First-principles data

DFT-r2SCAN gives MoCoP2 (space group P6_3/mmc) an imaginary part of the dielectric constant due to interband transitions at 3 eV of 17 and an imaginary part of the dielectric constant due to interband transitions at 5 eV of 11.
r2SCAN+U gives FeO(SO4) (space group C2/c) a ΔE_hull of 159 meV atom⁻¹ and a ρ of 3.42 g/cc.